Calculated properties

DFT-r2SCAN gives LaRh3In2 (space group P6/mmm) a density of 9.36 g/cm³, a cohesive energy of 4.74 eV/atom and a states at Fermi level of 0.72 per eV per atom.

DFT-r2SCAN predicts that MnPt6Cu (space group Fm-3m) has a density of 18.20 g/cm³ and a cohesive energy of 5.46 eV/atom.

DFT-r2SCAN predicts that ThRhPd2 (space group P4_2/mmc) has a density of 12.68 g/cm³, an energy above competing phases of 21 meV/atom, a cohesive energy of 5.80 eV/atom and a states at Fermi level of 0.50 per eV per atom.

PBE+D3 predicts that TiAs2S2 (space group R-3m) has a density of 4.51 g/cm³ and a states at Fermi level of 0.32 per eV per atom.

r2SCAN+rVV10 predicts that LaCuSb2 (space group P4/nmm) has a density of 7.49 g/cm³, an energy above competing phases of -14 meV/atom, a cohesive energy of 4.33 eV/atom and a states at Fermi level of 0.36 per eV per atom.

DFT-r2SCAN gives Li5P2 (space group R-3m) a density of 1.57 g/cm³, an energy above competing phases of 96 meV/atom, a cohesive energy of 2.77 eV/atom and a states at Fermi level of 0.43 per eV per atom.

DFT-r2SCAN predicts that TiRhSn (space group F-43m) has a density of 7.72 g/cm³, a cohesive energy of 5.09 eV/atom and a states at Fermi level of 0.88 per eV per atom.

DFT-r2SCAN gives Zr5CuSb3 (space group P63/mcm) a density of 7.86 g/cm³, a cohesive energy of 5.22 eV/atom and a states at Fermi level of 0.48 per eV per atom.